Simulation summary

When BaErCuS3 [Cmcm] (calculated at 600 K) is calculated with DFT (r2SCAN), the frequency at which the normalised accumulated lattice thermal conductivity reaches 50% is 56 cm-1 and the frequency at which the normalised accumulated lattice thermal conductivity reaches 90% is 111 cm-1.

We ran hybrid DFT (HSE06) on SiSeS [P4/mbm] and found that its computed band gap is 0.0 eV.

We ran r²SCAN+rVV10 on NiSnPoO [P4/nmm] and found that its net magnetization is 0.0 μB per atom.

We ran r²SCAN+rVV10 shifted to the HSE06 gap on SnAs4Te7 [P-3m1] and found that its ordinary refractive index at 589 nm is 4.57 and its RI at 589 nm (along c) is 5.77.

When ScW2C3 [P6_3/mmc] is calculated with r²SCAN, harmonic, the softest optical mode frequency at the Γ point (r2SCAN, negative for an unstable mode) is 64 cm-1, the max. phonon frequency at q = 0 (r2SCAN, without NAC) is 749 cm-1, the lowest wavenumber of the cell-doubling phonons calculated with r2SCAN (negative if imaginary) is 38 cm-1, the softest unstable phonon frequency calculated with the r2SCAN functional (negative, or 0 if there is none) is 0 cm-1, the phonon cutoff frequency from r2SCAN is 749 cm-1 and the centre of gravity of the r²SCAN vibrational density of states is 413 cm-1.

We ran hybrid DFT (HSE06) on a niobium-on-zirconium substitution in HfZrZn2 [P4/mmm] (on 1 of 8 sublattice sites) (remark: doubtful: it includes the strain energy of another functional's geometry) and found that its energy of substitution is 0.9 eV.

When Fr2NaRhF6 [Fm-3m] is calculated with DFT (r2SCAN), the energy above the hull (EAH) is 0.0 meV atom⁻¹, the ρ is 6.53 g cm⁻³ and the formation energy with SOC is -2.595 eV per atom.

We ran DFT (r2SCAN) on Ca2NiCu2 [Immm] and found that its unscreened plasma frequency is 4.73 eV, its root mean square (RMS) electron velocity on the Fermi surface is 5.82 ×10⁵ m/s, its ρ·λ is 13.1 ×10⁻¹⁶ Ω m², its lowest plasma frequency ω_p is 3.81 eV, its maximum Drude plasma frequency is 5.45 eV and its best-axis ρλ is 9.91 ×10⁻¹⁶ Ω m².